| compound | symmetry | case | method | remark | highest zone-center phonon [cm⁻¹] |
|---|---|---|---|---|---|
| tetragonal SnPt4 | I4/m | - | GGA-PBEsol | without LO-TO splitting | 158 |
| monoclinic RbB3N2H12 | P2_1/c | - | r²SCAN | without LO-TO splitting | 3469 |
| cubic AlW3 | Pm-3n | - | GGA-PBEsol | without LO-TO splitting | 352 |
| tetragonal CoRhP | P4/nmm | - | PET-OMat-S (machine-learned potential) | without LO-TO splitting | 466 |
| In4GaP4As | Imm2 | - | PET-MAD-S 1.6 (machine-learned potential) | without LO-TO splitting | 346 |
| cubic Ca4P2Te | Fd-3m | - | r²SCAN+rVV10 | without LO-TO splitting | 314 |
| Cs2SeI4 | I4/mmm | -3% biaxial strain in the (001) plane | GGA-PBEsol | without LO-TO splitting | 156 |
| Ca2Au3Ga | Pmm2 | - | HSE | without LO-TO splitting | 208 |